crystal  symmetry  system  method  isomer shift against NpAl2 (Np) [mm/s]
lithium silver neptunium oxide Li2AgNpO6  C2/m, No. 12  237Np Mössbauer spectroscopy  r2SCAN meta-GGA  -81